Calculations on CuNiO2 [C2/m] with r2SCAN+U yield a formation energy relative to the convex hull of 31 meV atom⁻¹ and a volumetric mass density of 6.65 g/cm3.